DFT results

crystal	symmetry	method	remark	result
La3 N1 Zn1	R-3c	r2SCAN+rVV10	-	unit cell volume (hexagonal axes, Z = 6) 765.0 Å³
Cd3 Mg3 Mn2 O8	Pmm2	PBE	not the ground state	volume of the unit cell (16 atoms) 185.2 Å³
WFeCo2H	P4/mmm	r2SCAN	-	unit-cell volume (Z = 1) 47.45 Å³
Sc6RuSb2	P-62m	r2SCAN	-	volume of the unit cell (9 atoms) 200.6 Å³
Ag1 F6 Rb1 Ru1	P312	r2SCAN	-	volume of the unit cell 172.1 Å³; number of atoms in the cell 9; volume per atom 19.12 Å³
tetragonal CaWO4	-	HSE06	-	volume of the unit cell 315.8 Å³; number of formula units Z 4; volume per atom 13.16 Å³
C1 F5 N1 S1	Pnma	r2SCAN+rVV10	-	unit cell volume (32 atoms) 424.3 Å³
B3 BeTe	-	r2SCAN	-	volume of the conventional unit cell 181.0 Å³; number of formula units Z 4
N2 Sn1 Zn1	P3m1	PBEsol	-	unit cell volume (4 atoms) 53.78 Å³
Si5 Sn1	P2/m	GFN1-xTB (tight binding)	-	conventional cell volume (Z = 2) 280.2 Å³
N4 Th3	R-3m	r2SCAN+rVV10	-	cell volume V (hexagonal axes) 353.4 Å³; number of formula units Z 3; volume per atom 16.83 Å³
Ga3 N4 Y1	Pmm2	r2SCAN	-	unit cell volume (8 atoms) 103.2 Å³